Computed values

[r2SCAN] Ga2Y3Ge3 [I4cm]: Y 4d PDOS per atom integrated over occupied states = 2.2, yttrium 4d band centre (filled states only, Fermi level at zero) = -2.43 eV, Ga 4s PDOS per atom integrated over occupied states = 1.1, gallium 4s band centre (filled states only, Fermi level at zero) = -6.40 eV, Ga 4p PDOS per atom integrated over occupied states = 2.1, gallium 4p band centre (filled states only, Fermi level at zero) = -3.35 eV
[r2SCAN] K3Ta3O6(BO3)2 [P-62m]: magnitude of the Ta quadrupole coupling constant = 1014 MHz, maximum tantalum nuclear quadrupole resonance (NQR) frequency = 217 MHz, electric field gradient Vzz at B = 2.40 ×10²¹ V/m², EFG asymmetry (B) = 0.00, magnitude of the B quadrupole coupling constant = 2.36 MHz, maximum boron nuclear quadrupole resonance (NQR) frequency = 1.18 MHz